Simulation summary

Na2Be2Si3O9 [Pnma] by DFT-r2SCAN => minimum Be–O interatomic distance 1.59 Å, minimum Si–O interatomic distance 1.60 Å, minimum Na–O interatomic distance 2.48 Å
Rb4RhGeCl12 [P4/mmm] by r2SCAN+rVV10 => minimum Ge–Cl interatomic distance 2.30 Å, minimum Rh–Cl interatomic distance 2.31 Å, minimum Rb–Cl interatomic distance 3.43 Å
Cs2TiSe3 [Cmcm] by r2SCAN+rVV10 => minimum Ti–Se interatomic distance 2.36 Å, minimum Cs–Se interatomic distance 3.58 Å
Ni3Ge2 [Cmcm] by DFT-r2SCAN => minimum Ni–Ge interatomic distance 2.35 Å
HfAlSi [Cmcm] by DFT-r2SCAN => minimum Al–Si interatomic distance 2.57 Å, minimum Hf–Si interatomic distance 2.68 Å
C13H24OS2 [P21] by r2SCAN+rVV10 => minimum C–H interatomic distance 1.09 Å, minimum O–S interatomic distance 1.50 Å, d_NN(C–C) 1.52 Å, minimum C–S interatomic distance 1.81 Å
NH4RbSO4 [Pnma] by DFT-r2SCAN => minimum N–H interatomic distance 1.02 Å, minimum S–O interatomic distance 1.47 Å, minimum Rb–O interatomic distance 2.79 Å
HfCuAl [P-62m] by DFT-r2SCAN => minimum Cu–Al interatomic distance 2.50 Å, minimum Hf–Cu interatomic distance 2.73 Å
CsBiBr4 [P2_1/c] by r2SCAN+rVV10 => minimum Bi–Br interatomic distance 2.70 Å, minimum Cs–Br interatomic distance 3.57 Å
calcium metaborate [Pbcn] by DFT-r2SCAN => minimum B–O interatomic distance 1.32 Å, minimum Ca–O interatomic distance 2.33 Å
Ba2Mg5Ag3 [Ibam] by DFT-r2SCAN => minimum Mg–Ag interatomic distance 2.79 Å, minimum Ba–Ag interatomic distance 3.56 Å
Li9NS3 [Pm-3m] by DFT-r2SCAN => minimum Li–N interatomic distance 2.06 Å, d_NN(Li–Li) 2.37 Å, minimum Li–S interatomic distance 2.50 Å
RbInI3 [P-1] by r2SCAN+rVV10 => minimum In–I interatomic distance 2.76 Å, d_NN(In–In) 2.76 Å, minimum Rb–I interatomic distance 3.70 Å
Cs2Sn3I8 [C2/m] by r2SCAN+rVV10 => minimum Sn–I interatomic distance 3.08 Å, minimum Cs–I interatomic distance 3.76 Å
BaAg2IrF8 [P2/m] by DFT-r2SCAN => minimum Ir–F interatomic distance 1.93 Å, minimum Ag–F interatomic distance 2.38 Å, minimum Ba–F interatomic distance 2.61 Å
VMoNi14 [P4/mmm] by DFT-r2SCAN => d_NN(Ni–Ni) 2.46 Å, minimum V–Ni interatomic distance 2.48 Å, minimum Mo–Ni interatomic distance 2.49 Å
Sr2PdGa3Sn4 [P-4m2] by DFT-r2SCAN => minimum Ga–Sn interatomic distance 2.67 Å, minimum Pd–Sn interatomic distance 2.75 Å, minimum Sr–Pd interatomic distance 3.48 Å
K3Np2VSe6 [C2/m] by r2SCAN+rVV10 => minimum V–Se interatomic distance 2.74 Å, minimum Np–Se interatomic distance 2.89 Å, minimum K–Se interatomic distance 3.23 Å
SrVO3 [P4/mbm] by r2SCAN+U => minimum V–O interatomic distance 1.84 Å, minimum Sr–O interatomic distance 2.70 Å
Ca6Au2Ga [Fmmm] by DFT-r2SCAN => minimum Ca–Au interatomic distance 3.06 Å, minimum Ca–Ga interatomic distance 3.14 Å
MnInCl2F [P4/mmm] by r2SCAN+U => minimum Mn–F interatomic distance 2.02 Å, minimum Mn–Cl interatomic distance 2.60 Å, minimum In–Cl interatomic distance 3.29 Å
GdRuAsO [P4/nmm] by DFT-r2SCAN => minimum Gd–O interatomic distance 2.29 Å, minimum Ru–As interatomic distance 2.41 Å
Tl2BaWF8 [P-1] by r2SCAN+U => minimum W–F interatomic distance 1.94 Å, minimum Tl–F interatomic distance 2.57 Å, minimum Ba–F interatomic distance 2.63 Å
MnGa2SeS3 [P1] by DFT-r2SCAN => minimum Ga–S interatomic distance 2.29 Å, minimum Ga–Se interatomic distance 2.40 Å, minimum Mn–S interatomic distance 2.42 Å
Ba4Mn3TiO12 [R-3m] by r2SCAN+U => minimum Mn–O interatomic distance 1.89 Å, minimum Ti–O interatomic distance 1.99 Å, minimum Ba–O interatomic distance 2.81 Å
Ca12MgPd5 [Immm] by DFT-r2SCAN => d_NN(Pd–Pd) 2.79 Å, minimum Ca–Pd interatomic distance 2.85 Å, minimum Ca–Mg interatomic distance 3.52 Å
BaZr4Te8 [R-3m] by r2SCAN+rVV10 => minimum Zr–Te interatomic distance 2.88 Å, minimum Ba–Te interatomic distance 3.37 Å
CaScPdPt [F-43m] by DFT-r2SCAN => minimum Ca–Pd interatomic distance 2.92 Å, minimum Ca–Pt interatomic distance 2.92 Å, minimum Sc–Pd interatomic distance 2.92 Å
C13H14FNO6 [P-1] by r2SCAN+rVV10 => minimum C–H interatomic distance 1.08 Å, minimum C–O interatomic distance 1.20 Å, minimum O–N interatomic distance 1.23 Å, d_NN(C–C) 1.38 Å, minimum C–F interatomic distance 1.38 Å
Ca6Sb3P [P21/c] by r2SCAN+rVV10 => minimum Ca–P interatomic distance 2.80 Å, minimum Ca–Sb interatomic distance 3.03 Å
Rb2Ag2USe4 [C2/m] by r2SCAN+rVV10 => minimum Ag–Se interatomic distance 2.63 Å, minimum U–Se interatomic distance 2.85 Å, minimum Rb–Se interatomic distance 3.45 Å
PHF2 [P2_12_12_1] by r2SCAN+rVV10 => minimum P–H interatomic distance 1.42 Å, minimum P–F interatomic distance 1.60 Å